DFT results

Ba2Ni3O8 (C2/m), at 300 K | r2SCAN+U | κ_lat (a axis) 6.9 W m⁻¹ K⁻¹ | lattice thermal conductivity along the b axis 8.8 W m⁻¹ K⁻¹ | κL along c 11 W m⁻¹ K⁻¹
Sc₆GaN₇ (I4/mmm, no. 139) | PBEsol | average volume per atom 10.9 Å³ per atom
Mn₈V₃CrIr₄ (Pm3̄m, no. 221), at the lattice parameters of Ti₈V₃CrIr₄ | PBEsol+DMFT | maximum dynamically screened moment of a d shell in the paramagnetic state 4.114 μ_B | maximum instantaneous local moment of a d shell 4.243 μ_B
ZrTi₂Bi (Cmcm, no. 63) | r2SCAN | ρλ product along the least favorable axis 85.7 ×10⁻¹⁶ Ω m²
ScPt₆Zn₅ (Cmmm, no. 65) | r2SCAN | D(EF) with spin-orbit interaction 0.26 per eV per atom | E_coh (SOC) 4.26 eV/atom
FeCo4Mn (P6/mmm), +2.4% uniaxial strain along [0001] | PBEsol (remark: doubtful) | strain averaged over the two transverse directions -0.261 %
SrAg₂ (Imma, no. 74) | r2SCAN (remark: without LO-TO splitting) | top zone-centre optical mode 135 cm⁻¹
NaMgPdAgBiSb (R3m, no. 160) | r2SCAN+rVV10 | average volume per atom 23.0 Å³ per atom
CsLiHgS₂ (Cmme, no. 67), cesium vacancy (VCs) | r2SCAN+rVV10 with HSE06 band edges (remark: further charges may be stable) | (0/1-) level relative to the valence band maximum 0.75 eV | (0/1-) level's depth below the conduction band minimum 2.74 eV
RbTlVCl₄ (I4mm, no. 107) | r2SCAN+U+rVV10 | hull distance 33 meV per atom | mass density 4.16 g/cm3 | formation energy E_f calculated with spin–orbit coupling (SOC) -1.649 eV/atom
Zn₂GaAl₃O₈ (R3̄m, no. 166), +2.4% isotropic strain within the (0001) plane | HSE06+BSE | index of refraction n at a wavelength of 589 nm accounting for electron-hole attraction 1.902
Cu₂SiSe₃ (Cc, no. 9), nitrogen incorporated on the selenium sublattice (NSe), Wyckoff 4a (0.39, 0.08, 0.14), at the chemical potential limit that most favors the defect | r2SCAN with HSE06 band edges | defect formation energy at the valence band maximum (q = 0) 2.50 eV | defect formation energy at the valence band maximum (q = -1) 2.55 eV